DFT results

| formula | space group | functional | result |
|---|---|---|---|
| Ti-Ta-W compound TiTa₈W₂ | #12 | DFT (r2SCAN) | mean Bader basin volume (Ti) 11.0 Å³; mean Bader basin volume (Ta) 17.7 Å³; mean Bader basin volume (W) 20.1 Å³ |
| Ti-Pt-Ag-Al compound Ti₂PtAgAl₂ | #187 | DFT (r2SCAN) | mean Bader basin volume (Ti) 11.2 Å³; mean Bader basin volume (Pt) 30.2 Å³; mean Bader basin volume (Ag) 24.9 Å³; mean Bader basin volume (Al) 9.2 Å³ |
| V-Rh-Ir compound V₃Rh₃Ir₂ | #71 | DFT (r2SCAN) | mean Bader basin volume (V) 9.5 Å³; mean Bader basin volume (Rh) 16.4 Å³; mean Bader basin volume (Ir) 16.1 Å³ |
| Mg-Pd-Pt-In compound Mg₃Pd₂PtIn₃ | #189 | DFT (r2SCAN) | mean Bader basin volume (Mg) 6.0 Å³; mean Bader basin volume (Pd) 24.3 Å³; mean Bader basin volume (Pt) 31.3 Å³; mean Bader basin volume (In) 22.4 Å³ |